{"compound": "InGaNAs", "space_group": "P3m1, no. 156", "method": "PBE", "unit cell volume [Å³]": 78.72, "number of formula units Z": 1}
{"compound": "HfFe4B2", "space_group": "P42/mnm", "method": "r²SCAN", "unit cell volume [Å³]": 151.8, "number of atoms in the cell": 14}